Simulation summary

With LDA, we obtain for the (11-20) ordered Ga0.5Al0.5Bi surface (No. 160) (11.2 Å film) a surface electron affinity of 4.2 eV.
With r2SCAN, we obtain for ScHfZrAl (No. 47) a nearest neighbours (Hf–Al) of 3.08 Å and a nearest neighbours (Sc–Zr) of 3.08 Å.
With PBEsol+SOC, we obtain for VFe3 (No. 139) (remark: doubtful) a net magnetic moment of 1.4 μB per atom.
Calculations on p-type carriers in Bi2GeO5 (No. 36) with HSE06+SOC yield a highest power factor over relaxation time (300 K) of 9.4 ×10¹⁰ W/(m K² s), a highest power factor over relaxation time (600 K) of 22 ×10¹⁰ W/(m K² s) and a highest power factor over relaxation time (900 K) of 27 ×10¹⁰ W/(m K² s).
With r²SCAN+rVV10, we obtain for C7H6AgNO2 (Pna21) a formation energy of -0.2 eV per atom.
With r2SCAN, we obtain for CsBC2F8 (No. 11) an electrons per atom (filled shells, Cs 5p) of 6.0, a band centre from the valence band top (filled shells, Cs 5p) of -5.40 eV, an electrons per atom (filled shells, B 2p) of 1.4, a band centre from the valence band top (filled shells, B 2p) of -4.51 eV, an electrons per atom (filled shells, C 2p) of 1.7 and a band centre from the valence band top (filled shells, C 2p) of -6.61 eV.
With r2SCAN, we obtain for Co2Zn (No. 12) a net magnetic moment of 1.1 μB per atom.
With r2SCAN, we obtain for La8RuAu2 (C2/m) an interband ε2 (3 eV) of 9.9 and an interband ε2 (5 eV) of 6.5.
With r2SCAN, we obtain for Zr4MnFe3 (P4/mmm) a field gradient Vzz (Mn) of 0.13 ×10²¹ V/m², a field gradient's asymmetry (Mn) of 0.00, a quadrupole coupling size (Mn) of 1.06 MHz and a highest NQR line (Mn) of 0.319 MHz.
Calculations on BaSnS3 (Pnma) with r²SCAN+rVV10 yield a rms displacement at 298 K (Ba, a) of 0.105 Å, a rms displacement at 298 K (Ba, b) of 0.087 Å, a rms displacement at 298 K (Ba, c) of 0.102 Å, a rms displacement at 298 K (Sn, a) of 0.095 Å, a rms displacement at 298 K (Sn, b) of 0.087 Å and a rms displacement at 298 K (Sn, c) of 0.091 Å.
With r²SCAN+U, we obtain for Li2VO2F2 (Cm) an effective density of valence states at 300 K of 3.5e+20 per cm³, a distance to the next valence band of its spin of 0.23 eV and a distance to the valence top of the other spin of 2.26 eV.
Calculations on CeNb2C3 (No. 164) with r2SCAN yield a shear modulus of 139 GPa and a Young's modulus of 349 GPa.
With r2SCAN, we obtain for Rb3SrPb2F9 (No. 164) an electrons per atom (filled shells, Rb 4p) of 6.0, a band centre from the valence band top (filled shells, Rb 4p) of -10.24 eV, an electrons per atom (filled shells, Pb 6s) of 1.9, a band centre from the valence band top (filled shells, Pb 6s) of -5.00 eV, an electrons per atom (filled shells, Pb 6p) of 0.7 and a band centre from the valence band top (filled shells, Pb 6p) of -4.07 eV.
Calculations on a nitrogen–fluorine defect pair (N_O–F_O) in tetragonal rutile tin(IV) oxide with r2SCAN (remark: F_O–N_O(+5) may not be converged; the host may rearrange around F_O–N_O(+5)) yield a metastable transition level above valence band (+5/+4) of -0.24 eV.
With PBEsol+D3(BJ)+SOC, we obtain for ordered In0.5Al0.5P0.5Sb0.5 (No. 17) a bulk modulus of 64 GPa.
Calculations on Mn2Au4Zn3 (No. 12) with r2SCAN yield a density of 12.7 g/cm³.